Computed values

Within r²SCAN, Mo₅V₃ (space group P4/mmm, No. 123) is found to have a net magnetic moment of 0.00 μB/formula unit.
Within r²SCAN, O₄ReRu (space group P2₁, No. 4) is found to have a total magnetic moment of 0.00 μB/formula unit.
GaGe₅Mn₆Zr (space group P6̄m2, No. 187) was studied in r²SCAN, where its magnetic moment equals 0.00 μB per formula unit.
Ag₂PdY (space group I4/mmm, No. 139) was studied in r²SCAN, where its total spin moment per formula unit equals 0.00 μB.